{"formula": "chalcopyrite zinc germanium diphosphide", "case": "Zn vacancy (v(Zn)) diffusion, ion charge: 2, path: the easiest", "xc": "r²SCAN on a learned potential's paths", "migration barrier [eV]": 1.52}
{"formula": "tetragonal intermetallic Hf3Co2Au", "sg": "P4/mmm", "xc": "DFT-r2SCAN", "magnetic moment [μB/atom]": 0.00}
{"formula": "monoclinic La2Hf2O7 (LHO)", "sg": "C2/m", "xc": "SCAN+rVV10", "cell volume per atom [Å³ per atom]": 17.7}
{"formula": "scheelite-type sodium metaperiodate", "sg": "I41/a", "xc": "B3LYP", "ΔH_f [eV per atom]": -0.54, "measured": "formation enthalpy -0.741 eV/atom (298 K)"}